{"formula": "Bi3GaO6", "sg": "Cmc21", "xc": "the Bethe-Salpeter equation (on r2SCAN's bands)", "lowest singlet exciton binding energy from the Bethe–Salpeter equation [eV]": 0.362, "energy of the first bright exciton relative to the lowest singlet exciton [meV]": 0.000, "energy difference ΔE between the first non-dark singlet state and the lowest singlet state [meV]": 0.000, "total oscillator strength per unit volume of the lowest-energy bright exciton [per nm³]": 0.15, "f_osc (first bright exciton, optimal polarization) [per nm³]": 0.5, "ΔEST [meV]": 175.2}
{"formula": "CsNa2CuS2", "sg": "No. 139", "case": "(1 0 0)-oriented surface, 9.9 Å slab", "xc": "HSE", "calculated minimum direct band gap [eV]": 2.506}
{"formula": "Zn2Ti3O8", "sg": "No. 212", "case": "300 K", "xc": "r²SCAN", "phononic part of the thermal conductivity [W/(m·K)]": 8.2, "lattice thermal conductivity κl in the absence of isotopic disorder [W/(m·K)]": 8.3, "lattice thermal conductivity at a crystallite size of 100 nm [W/(m·K)]": 3.6, "phonon thermal diffusivity [mm²/s]": 3.0, "heat capacity at constant volume (Cv) [MJ/(m³ K)]": 2.74, "anharmonic phonon line width in % of frequency (heat-capacity-weighted average)": 2.6}
{"formula": "Ca3Ni6SiB2", "sg": "R-3m", "xc": "r²SCAN", "density [g cm⁻³]": 5.41, "decomposition energy (negative if stable) [meV/atom]": 2, "cohesive energy [eV/atom]": 4.68, "total DOS at the Fermi energy [per eV per atom]": 0.39}
{"formula": "ordered W0.5Mo0.5O3", "sg": "No. 6", "xc": "perturbation theory for phonon-assisted absorption (PBEsol, moved to HSE06's band edges)", "phonon-assisted optical absorption coefficient just above the band gap [per cm]": 362.9, "phonon-assisted α(ħω = Eg + 0.2 eV, T = 10 K) [per cm]": 220.0}
{"formula": "Mg3TeSe2", "sg": "No. 9", "xc": "r2SCAN+rVV10", "cV(298 K) [kJ/(kg K)]": 0.386}
{"formula": "Tl2MnF8", "sg": "No. 2", "xc": "HSE", "largest sphere-integrated Mn moment magnitude [μ_B]": 4.11}
{"formula": "half-Heusler ScNiSb", "xc": "HSE06 + spin-orbit coupling", "σ/τ (undoped, 300 K) [×10¹⁸ per Ω m s]": 0.0043, "σ/τ (undoped, 600 K) [×10¹⁸ per Ω m s]": 0.36, "σ/τ (undoped, 900 K) [×10¹⁸ per Ω m s]": 2.0}